crystal  space group  method  colour CIELAB (L*)  colour CIELAB (a*)  colour CIELAB (b*)  colour CIELAB (C*)
monoclinic MgPSn  C2/m, #12  r2SCAN+rVV10  63  6  -4  7
hexagonal RhSb  P6₃/mmc, #194  r2SCAN meta-GGA  77  -1  12  12
orthorhombic Ca₂Ga₄Ni₅  Fmmm, #69  r2SCAN meta-GGA  78  2  12  12
tetragonal Hf₅In₂Nb  I4/mmm, #139  r2SCAN meta-GGA  79  2  5  5
Ca3Ag3P  Cmcm  r2SCAN meta-GGA  77  0.00  11  11
LaCoNiGe2  I-4m2  r2SCAN meta-GGA  70  1  1  1
monoclinic NRh₂Zr₆  C2/m, #12  r2SCAN meta-GGA  79  0.00  5  5
Ca3GeN  Pm-3m  r2SCAN meta-GGA  46  -5  -17  18